Simulation summary

[BEEF-vdW] palladium: unit cell volume (4 atoms) = 63.36 Å³
[r2SCAN] trigonal V6Ge2C in P-3m1: cell volume = 113.9 Å³, number of atoms in the cell = 9
[r2SCAN] tetragonal Pd2Ta5 in I4/mmm: unit cell volume = 239.0 Å³, number of formula units Z = 2
[r2SCAN] TiTaNb2Co8 in R3m: volume of the unit cell (hexagonal axes) = 440.6 Å³, number of formula units Z = 3
[PBEsol] Ag2HgGeTe4 in I-42m: conventional cell volume = 500.1 Å³, number of atoms in the cell = 16, volume per atom = 31.26 Å³
[PBEsol] rhombohedral GaInSc5N7 in R3m: volume of the unit cell (hexagonal axes, Z = 3) = 467.7 Å³, volume per atom = 11.14 Å³
[r2SCAN] BiCuSe2 in Pnma: unit cell volume (Z = 4) = 401.9 Å³, volume per atom = 25.12 Å³
[LDA] B19 CdMg: cell volume V = 76.81 Å³, number of atoms in the cell = 4
[r2SCAN] orthorhombic Ga4BPAs4 in Imm2: unit cell volume (Z = 2) = 405.9 Å³
[HSE06] orthorhombic Al2SrSiO3N2 in P2_12_12_1: unit cell volume = 450.7 Å³, number of formula units Z = 4
[MACE-MPA-0 (machine-learned potential)] Rh4Pt5Zn in P4/mmm: unit cell volume = 148.1 Å³, number of atoms in the cell = 10
[r2SCAN] Li3BrI2 in Imm2: unit cell volume (Z = 2) = 361.5 Å³
[HSE06] monoclinic BiAgBaS3 in P2_1/m: conventional cell volume = 316.3 Å³, number of formula units Z = 2, volume per atom = 26.36 Å³
[PBEsol] monoclinic Be3Hg2Se3Te2 in Cm: volume of the unit cell = 463.0 Å³, number of formula units Z = 2
[rSCAN] tetragonal Ru2NbTa in P4/mmm: conventional cell volume (4 atoms) = 63.41 Å³
[r2SCAN] MgCu2-type Pt2Ba: unit cell volume = 510.0 Å³, number of formula units Z = 8